Compound	Symmetry	Method	Remark	Calculated energy gap for one spin direction [eV]
tetragonal Mg6MnCrO8	P4/mmm, No. 123	HSE06	-	6.16
orthorhombic K3Pu2Cl8	Cmmm, No. 65	HSE06	-	5.79
Np2O2Cl4F	Cmmm	HSE06	-	3.98
rhombohedral Tl2Cu3(AsF6)F6	R-3m, No. 166	HSE06	-	4.37
Ra2FeThO6	Fm-3m	HSE06	-	3.56
cubic La8CuMn7O24	Pm-3m, No. 221	HSE06	-	3.31
A-site-ordered BaPrMn2O6	-	HSE06	4f levels left out	3.88
monoclinic Sr3TaO6	C2/m, No. 12	HSE06	-	6.02
SrLa2Mn3O9	P-3c1	HSE06	-	4.64
PbLaFe2O6	Imm2	HSE06	-	2.04
K2AcPaTe4	P2/m	HSE06	-	2.31
orthorhombic Sr3MnAs3	Pnma, No. 62	HSE06	-	2.12